Calculated properties

Compound  Symmetry  Functional  Result
K3Rb4F8  C2/m, monoclinic  r2SCAN  magnetic moment per atom 0.06 μB per atom
GaInNAs  P3m1, trigonal  SevenNet-0 (machine-learned potential)  volume 20.0 Å^3/atom